1. TmMgInBr6 (space group P-31c): r²SCAN+rVV10 ΔHf -1.65 eV/atom
2. BaLaS2F (space group P4/nmm): r²SCAN+rVV10 conduction-band effective mass 0.51 m₀
3. melt-quenched amorphous Ge8As39Sb16Te37 (at.%): r²SCAN+rVV10 (remark: a learned potential made the glass) density ρ 5.52 g/cc
4. In2TiO3 (space group Pnma): r2SCAN r2SCAN gap without SOC 1.32 eV
5. Sr3ZnTa2O9 (space group P-3m1): r2SCAN energy above hull (E_hull) 0.0 meV/atom, cohesion energy 6.32 eV/atom, density ρ 7.13 g/cc, formation energy with SOC -3.095 eV/atom
6. La2Cu3ZnGe4 (space group P-4m2): r2SCAN ħω_p (intraband, unscreened) 4.03 eV, smallest principal Drude plasma energy ħω_p 3.26 eV, lowest plasmon frequency 14.41 eV, solar absorptance at zero transmittance 43 %, fraction of daylight transmitted by a 10-nm-thick film 22 %, width of the energy range where the principal components of Re ε differ in sign 0.00 eV
7. CrPaO4 (space group Pbcn): r²SCAN+U mean atomic volume 12.5 Å^3/atom
8. Ca2VO3(AsO4) (space group Cm): r2SCAN elastic modulus c46 17.0 GPa
9. ScAu2Sb (space group P4/mmm): r2SCAN avg. Bader charge (Sc) 1.59 e, avg. Bader charge (Au) -0.62 e, avg. Bader charge (Sb) -0.36 e
10. Sc2CS (space group R-3m): r2SCAN mean atomic volume 15.3 Å^3/atom
11. LaNi4Cu (space group Cmmm): r2SCAN absorption cross section per particle volume (C_abs/V) for a small sphere immersed in water, 400 to 700 nm 16 μm²/μm³, absorption cross section per particle volume (C_abs/V) for a small sphere immersed in water, 700 to 1350 nm 4.0 μm²/μm³
12. Pb3Sn2SeTe4 (space group I4mm), at 6 GPa: r2SCAN lowest ω_opt(Γ) (< 0 if imaginary) 19.41 cm-1
13. amorphous Zr36La26Si26Ti12 oxide: r²SCAN+rVV10 (remark: a learned potential made the glass) density ρ 4.81 g/cc
14. Ba3SrSSe3 (space group Pmmm): PBEsol static relative permittivity 13.9
15. SrYIn4O8 (space group R3m): r2SCAN electric field gradient Vzz at Sr -0.99 ×10²¹ V/m², electric field gradient asymmetry η at the strontium nucleus 0.00, abs(CQ) for Sr 7.28 MHz, maximum strontium nuclear quadrupole resonance (NQR) frequency 1.21 MHz, electric field gradient Vzz at Y -9.25 ×10²¹ V/m², electric field gradient asymmetry η at the yttrium nucleus 0.00
16. Ca10(PO4)6Te (space group P-3), at 300 K: r2SCAN κL along a in a single 100 nm grain 1.0 W m⁻¹ K⁻¹, grain-interior phonon thermal conductivity parallel to b at 100 nm grain size 1.0 W m⁻¹ K⁻¹, lattice thermal conductivity along the c axis within a single 100 nm grain 1.4 W m⁻¹ K⁻¹